Simulation summary

1. tetragonal Bi1 La4 Se3 [I4/mmm]: r²SCAN+rVV10 imaginary dielectric function ε2 (interband only) at 3 eV 4.8, imaginary dielectric function ε2 (interband only) at 5 eV 7.5
2. tetragonal Au1 Ga10 La2 [I4/mmm]: DFT (r2SCAN) imaginary dielectric function ε2 (interband only) at 0.5 eV 95, imaginary dielectric function ε2 (interband only) at 0.75 eV 46, imaginary dielectric function ε2 (interband only) at 1 eV 34, imaginary dielectric function ε2 (interband only) at 1.25 eV 36, imaginary dielectric function ε2 (interband only) at 1.5 eV 34, imaginary dielectric function ε2 (interband only) at 2 eV 29